| Crystal | Space group | Case | Functional | Result |
|---|---|---|---|---|
| chalcopyrite CuAlSe2 | I-42d | Se on Al's site | r²SCAN with HSE06 band edges | charge-state transition level (0/+1) referenced to the VBM 0.56 eV; charge-state transition level (0/+1) under the CBM 1.72 eV; charge-state transition level (−2/−1) referenced to the VBM 1.65 eV; charge-state transition level (−2/−1) under the CBM 0.63 eV; charge-state transition level (−3/−2) referenced to the VBM 2.22 eV; charge-state transition level (−3/−2) under the CBM 0.06 eV |
| BaO₃ (barium oxide) | Aea2, orthorhombic | - | r2SCAN meta-GGA | elastic tensor component C44 11.4 GPa; elastic tensor component C55 19.7 GPa; elastic tensor component C66 22.9 GPa |
| Ba₃Bi₂Te₂S₄ | R3̄m, rhombohedral | - | r²SCAN+rVV10 | modulus of rigidity (G) 20.6 GPa; Young modulus 51.9 GPa; lateral contraction ratio ν 0.26; crystal density 5.67 g/cc; incompressibility K 35.7 GPa; universal anisotropy index A^U 1.4 |
| C₂₈H₂₀N₂O₄ | P1̄, triclinic | - | r²SCAN+rVV10 | conduction-band effective mass 10.00 m₀ |
| Ta₃W₂Os intermetallic | P3̄m1, trigonal | spin-orbit: if heavy | Ziman's formula (on r²SCAN's electron-phonon coupling, with PBEsol's spin-orbit correction) | d ln ρe-ph/dT at T = 300 K (r2SCAN, SOC-corrected where applicable) 0.365 % per K |
| chalcopyrite ZnSnN₂ | - | (1 1 0) face, 6.7 Å film | HSE12 | surface electron affinity χ 4.33 eV |
| Sr₂GeO₄ | Fddd, orthorhombic | (0 0 1) face, 2 O termination above Sr₂Ge, from the bulk band edges | HSE06 hybrid DFT | surface ionisation energy 7.25 eV |
| Fr₂CaBr₄ (francium calcium bromide) | I4/mmm, tetragonal | - | r²SCAN+rVV10 | Br 4p orbital occupancy per atom 5.8; centre of gravity of the occupied Br 4p states with respect to the top of the valence band -0.81 eV |
| ZrNb₃ intermetallic | Immm, orthorhombic | - | r2SCAN meta-GGA | unscreened Drude plasma frequency ħω_p 6.59 eV; smallest eigenvalue of the unscreened plasma frequency tensor 6.19 eV; position of the lowest plasmon resonance 10.20 eV; localized surface plasmon resonance quality factor −ε1/ε2 at 633 nm 0.46; solar absorptance of an opaque sample 31 %; visible light transmittance of a 10 nm film 27 % |
| Sc₅Si₃ (scandium silicide) | P6₃/mcm, hexagonal | at 300 K | r2SCAN meta-GGA | median free path ℓ of the phonons that carry heat 46 nm; median group speed of heat-conducting phonon modes 4.5 km/s; median lifetime of the phonons responsible for heat conduction 9.3 ps |
| BaPt₂Cu intermetallic | R3m, rhombohedral | - | r2SCAN meta-GGA | orbital-resolved DOS at EF for Ba 5d (eV⁻¹ per Ba atom) 0.27; orbital-resolved DOS at EF for Pt 5d (eV⁻¹ per Pt atom) 0.96; orbital-resolved DOS at EF for Cu 3d (eV⁻¹ per Cu atom) 0.11 |
| Na3Ca2WO6 | C2/m | - | HSE06 hybrid DFT | max abs(m) in W atomic spheres 0.42 μB |
| Na3SbS2Se2 | Fmm2 | - | r2SCAN meta-GGA | min. optical phonon freq. at Γ (imag. as negative) 44.76 cm-1 |
| LiSrN | P42/mmc | (100) surface, ending in half a plane of Li2N over Sr2N | r2SCAN meta-GGA | outward displacement of the outermost N atoms relative to the slab centre -0.49 angstrom |
| ordered Ti₃Ga₀.₅Al₀.₅ | P6̄m2, hexagonal | - | r2SCAN meta-GGA | Ti 3d orbital occupancy per atom 2.9; band center ε_3d − EF of occupied Ti states -1.20 eV; Ga 4s orbital occupancy per atom 1.2; band center ε_4s − EF of occupied Ga states -6.85 eV; Ga 4p orbital occupancy per atom 2.7; band center ε_4p − EF of occupied Ga states -2.47 eV |
| ScMnRh₂ intermetallic | Fm3̄m, cubic | - | r2SCAN meta-GGA | Sc 3d orbital occupancy per atom 1.8; band center ε_3d − EF of occupied Sc states -2.56 eV; Mn 3d orbital occupancy per atom 5.5; band center ε_3d − EF of occupied Mn states -2.68 eV; Rh 4d orbital occupancy per atom 8.5; band center ε_4d − EF of occupied Rh states -2.41 eV |